Crystal; Space group; Functional; Remark; Result
LuMgAlO4; Pnma; r2SCAN meta-GGA; -; magnetic moment 0.00 μB/formula unit
BaAg2VTeS2Se; P1; DFT-LDA; another spin order may be lower; net magnetic moment 1.00 μB per formula unit
NaGeS2; P-1; r2SCAN meta-GGA; -; total spin moment 0.00 μB/formula unit
RaAl2Se4; I422; r²SCAN+rVV10; -; magnetic moment 0.00 μB/formula unit